AsGaInP (Pmm2)
functional: PBE
unit-cell volume: 100.4 Å³
number of formula units Z: 1

Au3AgIn4 (R3)
functional: LDA
unit-cell volume (hexagonal axes): 481.6 Å³
number of formula units Z: 3

Co3Mn (I4/mmm)
functional: r2SCAN
unit-cell volume (Z = 4): 184.2 Å³

Mn4FeCo2 (P4/nmm)
functional: r2SCAN
unit-cell volume: 174.7 Å³
number of formula units Z: 2
volume per atom: 12.48 Å³

PdSi2Ti (Pmc2_1)
functional: MACE-MPA-0 (machine-learned potential)
unit-cell volume (8 atoms): 117.2 Å³

AsAuMg (P6_3mc)
functional: PET-MAD-S 1.6 (machine-learned potential)
unit-cell volume (Z = 2): 116.4 Å³

As3HgMgPSn2 (P1)
functional: HISS
unit-cell volume: 214.0 Å³
number of formula units Z: 1

fcc nickel
functional: optB88-vdW
unit-cell volume: 43.31 Å³
number of atoms in the cell: 4
volume per atom: 10.83 Å³

BeHSbSr (P3m1)
functional: LAK
unit-cell volume: 79.23 Å³
number of atoms in the cell: 4

VSn2S3Se3 (R3)
functional: r2SCAN+D3(BJ)
unit-cell volume (hexagonal axes, 27 atoms): 622.8 Å³

YMnGe (Pnma)
functional: r2SCAN
unit-cell volume: 240.2 Å³
number of formula units Z: 4
volume per atom: 20.02 Å³

Cs2SnCl3I3 (R3m)
functional: SevenNet-l3i5 (machine-learned potential)
unit-cell volume (hexagonal axes): 1149 Å³
number of atoms in the cell: 27

lead orthosilicate (C2)
functional: r2SCAN+rVV10
unit-cell volume: 242.5 Å³
number of atoms in the cell: 14

AgBi2Cs4Fr (R-3m)
functional: r2SCAN+rVV10
unit-cell volume (hexagonal axes): 1130 Å³
number of formula units Z: 3

W3VN4 (Pm)
functional: r2SCAN
unit-cell volume (8 atoms): 91.95 Å³

Pb3S4Sn (Pm-3m)
functional: LDA
unit-cell volume (Z = 1): 199.7 Å³

AsBePSi (Cc)
functional: r2SCAN+rVV10
unit-cell volume: 282.6 Å³
number of atoms in the cell: 16

Ag5MgPd6 (Cmmm)
functional: PBEsol
unit-cell volume (Z = 2): 371.8 Å³
volume per atom: 15.49 Å³

platinum(IV) oxide (P6_3mc)
functional: r2SCAN+rVV10
unit-cell volume: 69.81 Å³
number of atoms in the cell: 6

Al3PtTa2 (P3m1)
functional: HSE06
unit-cell volume: 99.12 Å³
number of atoms in the cell: 6
volume per atom: 16.52 Å³

GaRuV (I4mm)
functional: MACE-MPA-0 (machine-learned potential)
unit-cell volume (Z = 2): 82.19 Å³
volume per atom: 13.70 Å³

cubic K2SiF6 (Fm-3m)
functional: r2SCAN
unit-cell volume (Z = 4): 518.8 Å³

Dy2CuAu (Fm-3m)
functional: SevenNet-l3i5 (machine-learned potential)
unit-cell volume (Z = 4): 355.8 Å³
volume per atom: 22.24 Å³

Ge2IrNi (P2_1/c)
functional: PBEsol
unit-cell volume: 228.5 Å³
number of atoms in the cell: 16

AuPd2Zn3 (P4/mmm)
functional: rSCAN
remark: doubtful: it relaxed to a cell whose proportions differ from the given one's by over 8%
unit-cell volume (Z = 1): 87.28 Å³

MoN2Ru3 (P3m1)
functional: PET-MAD-S 1.6 (machine-learned potential)
unit-cell volume (Z = 1): 67.35 Å³

Hf2SeTe3 (P3m1)
functional: optB88-vdW
unit-cell volume: 181.5 Å³
number of formula units Z: 1

TaCl4 (C2/m)
functional: SCAN
unit-cell volume: 509.0 Å³
number of atoms in the cell: 20

CuF4Pb (C2/m)
functional: SevenNet-0 (machine-learned potential)
unit-cell volume (Z = 2): 192.1 Å³

Al2AsIn2N3 (Pmm2)
functional: optB88-vdW
unit-cell volume: 128.2 Å³
number of formula units Z: 1

AsBa2GeN (P2_1/m)
functional: r2SCAN+rVV10
unit-cell volume (Z = 2): 264.4 Å³

indium monosulfide (R-3m)
functional: r2SCAN+rVV10
unit-cell volume (hexagonal axes, Z = 6): 280.2 Å³
volume per atom: 23.35 Å³